Within r2SCAN+rVV10, TaZr2S2Se4 in P3m1 is found to have a near-Fermi-level density of states (DOS, window half-width ≈ 0.2 eV) of 0.376 states/eV per atom.